Simulation summary

According to r2SCAN, BaLu2O4 (space group Pnma, #62) (at 600 K) has a median speed (heat carriers along the worst direction) of 2.1 km/s and a median lifetime (heat carriers along the worst direction) of 11 ps. According to r²SCAN+U shifted to the HSE06 gap, CaFe3F9 (space group P21/m) has a refractive index at 589 nm (along b) of 1.56, a refractive index at 589 nm (at 31° from c) of 1.56 and a refractive index at 589 nm (at 35° from a) of 1.62.